Computed values

SrTiF6 (#166); r²SCAN+D3(BJ)-ATM; unit cell volume (hexagonal axes) 307.2 Å³; number of atoms in the cell 24